Calculations on cubic Co1 Fe1 In1 Nb1 (space group F-43m, No. 216) with r2SCAN yield a magnetic moment of 0.00 μB per atom. Calculations on AgTiF6 (space group P-1) (at 300 K) with r2SCAN yield a cubic forces at classical thermal displacements percent of harmonic of 22, a four phonon percent of heat carrying phonons scattering of 26 and a tunnelling percent of conductivity of 20. With PBEsol, we obtain for triclinic Al2 Se1 Te3 Zn1 (space group P1, No. 1) a bulk modulus of 36 GPa. Calculations on tetragonal Ni2 Sc2 Sn1 (space group P4/mbm, No. 127) with PBEsol yield a density of 6.59 g/cm³ and a states at Fermi level of 0.72 per eV per atom. With r2SCAN, we obtain for cubic Co1 Cu6 S8 Sn1 (space group F-43m, No. 216) a states at the Fermi level of 0.70 per eV per atom. Calculations on wurtzite-stannite Li₂CdGeS₄ with r2SCAN yield a rms displacement at 298 K (Ge, a) of 0.098 Å, a rms displacement at 298 K (Ge, b) of 0.104 Å, a rms displacement at 298 K (Ge, c) of 0.103 Å, a rms displacement at 298 K (S, a) of 0.115 Å, a rms displacement at 298 K (S, b) of 0.117 Å and a rms displacement at 298 K (S, c) of 0.117 Å. With r2SCAN, we obtain for hexagonal Co6 Ni1 P4 (space group P-6m2, No. 187) a shear modulus of 96.3 GPa, a Young's modulus of 254 GPa, a Poisson ratio of 0.32, a density of 7.54 g/cm³, a hydrostatic bulk modulus of 231 GPa and a universal anisotropy index of 0.04. With r2SCAN, we obtain for the BAs(001)–Ru interface an interface energy of 1.31 J/m². Calculations on D0a NbNi₃ (+1.6% biaxial strain in the (010) plane) with r2SCAN yield a lowest optical phonon at the zone centre (negative if imaginary) of 133.0 cm⁻¹. With r2SCAN, we obtain for hexagonal As1 C3 Hf4 (space group P6₃/mmc, No. 194) a nearest neighbours (Hf–C) of 2.26 Å and a nearest neighbours (Hf–As) of 2.72 Å. With HSE06, we obtain for monoclinic Li2 Pb3 Se4 (space group C2/m, No. 12) a calculated band gap of 1.51 eV. Calculations on rhombohedral As4 Ge1 Rh10 (space group R-3m, No. 166) with r2SCAN yield an interband ε2 (0.5 eV) of 32, an interband ε2 (0.75 eV) of 16, an interband ε2 (1 eV) of 16, an interband ε2 (1.25 eV) of 14, an interband ε2 (1.5 eV) of 12 and an interband ε2 (2 eV) of 14.